| crystal | space group | case | theory | remark | result |
|---|---|---|---|---|---|
| amorphous Hf2Si2O5N2 | - | Mo on Hf's site, mean over sites | DFT (r2SCAN) | the same calculation in HSE06 failed its lab check in oxides; a learned potential made the glass | (+2/+1) charge transition level above the VBM 0.64 eV; (+1/0) charge transition level above the VBM 1.32 eV; (0/−1) charge transition level above the VBM 2.25 eV |
| monoclinic ZrO2 | P21/c | Sr on Zr's site next to interstitial H | hybrid DFT (HSE06) | the host may rearrange around Sr_Zr–H_i(+1) | (+1/−1) charge transition level above the VBM 1.10 eV; (+1/−1) charge transition level below the CBM 4.11 eV |